## Ba2LuIrO6 [Fm-3m]
r2SCAN results
magnetic ordering (Curie) temperature: 265 K
mean-field transition temperature TMF: 341 K
paramagnetic Curie temperature θp: 341 K
width of the magnon spectrum: 124 meV

## GdBiF6 [Amm2]
r2SCAN results
magnetic ordering (Curie) temperature: 0.47 K
mean-field transition temperature TMF: 1.0 K
paramagnetic Curie temperature θp: 1.0 K
width of the magnon spectrum: 0.11 meV

## K8O4Br [C2/m]
r2SCAN results
magnetic ordering (Curie) temperature: 26 K
mean-field transition temperature TMF: 57 K
paramagnetic Curie temperature θp: 55 K
width of the magnon spectrum: 206 meV

## triclinic BaSrGdNbO6 [P-1]
r2SCAN results
magnetic ordering (Curie) temperature: 0.41 K
mean-field transition temperature TMF: 0.55 K
paramagnetic Curie temperature θp: 0.55 K
width of the magnon spectrum: 0.066 meV
spin-wave stiffness: 0.18 meV Å²
exchange stiffness constant Aex: 0.00 pJ/m